First-principles data

DFT (r2SCAN) predicts that Ba3Rh3Sn in Cmcm has an avg. Bader vol. (Ba) of 27.9 Å^3, an avg. Bader vol. (Rh) of 26.8 Å^3 and an avg. Bader vol. (Sn) of 28.3 Å^3. r2SCAN+rVV10 predicts that CsPuVSe4 in P21/m has an avg. Bader vol. (Cs) of 38.7 Å^3, an avg. Bader vol. (Pu) of 21.7 Å^3, an avg. Bader vol. (V) of 11.0 Å^3 and an avg. Bader vol. (Se) of 35.4 Å^3. r2SCAN+U predicts that MnFe3(PO4)4 in Pc, no. 7 has an avg. Bader vol. (Mn) of 8.4 Å^3, an avg. Bader vol. (Fe) of 7.9 Å^3, an avg. Bader vol. (P) of 2.7 Å^3 and an avg. Bader vol. (O) of 14.5 Å^3. r2SCAN+rVV10 gives C17H15NO4 in P-1 an avg. Bader vol. (C) of 9.4 Å^3, an avg. Bader vol. (H) of 6.3 Å^3, an avg. Bader vol. (O) of 15.2 Å^3 and an avg. Bader vol. (N) of 12.9 Å^3. DFT (r2SCAN) gives La2PdSi in P2_1/m, no. 11 an avg. Bader vol. (La) of 24.7 Å^3, an avg. Bader vol. (Pd) of 27.8 Å^3 and an avg. Bader vol. (Si) of 28.6 Å^3. DFT (r2SCAN) predicts that CsTl3F6 in P2_1/c, no. 14 has an avg. Bader vol. (Cs) of 36.6 Å^3, an avg. Bader vol. (Tl) of 26.0 Å^3 and an avg. Bader vol. (F) of 16.8 Å^3. DFT (r2SCAN) gives Rh5Zn4Ge in P4/mmm an avg. Bader vol. (Rh) of 16.0 Å^3, an avg. Bader vol. (Zn) of 10.5 Å^3 and an avg. Bader vol. (Ge) of 11.6 Å^3. r2SCAN+U gives YRhNpO6 in P-31c, no. 163 an avg. Bader vol. (Y) of 12.8 Å^3, an avg. Bader vol. (Rh) of 11.5 Å^3, an avg. Bader vol. (Np) of 14.0 Å^3 and an avg. Bader vol. (O) of 13.6 Å^3. DFT (r2SCAN) predicts that Ba3Ga3Si in Imm2, no. 44 has an avg. Bader vol. (Ba) of 32.1 Å^3, an avg. Bader vol. (Ga) of 32.7 Å^3 and an avg. Bader vol. (Si) of 29.3 Å^3. DFT (r2SCAN) predicts that InGaO3 in R-3 has an avg. Bader vol. (In) of 11.7 Å^3, an avg. Bader vol. (Ga) of 7.3 Å^3 and an avg. Bader vol. (O) of 12.2 Å^3.